DFT results

crystal  space group  functional  result
YPd2P2  No. 139  r²SCAN  total spin moment 0.00 μB per formula unit
AgClF  No. 76  r²SCAN  magnetic moment 0.00 μB/formula unit